Calculated properties

[r2SCAN with the RPA's correction] hexagonal BaAu5 intermetallic in #191: mean formation energy of a set of vacancies (RPA-corrected) = 0.80 eV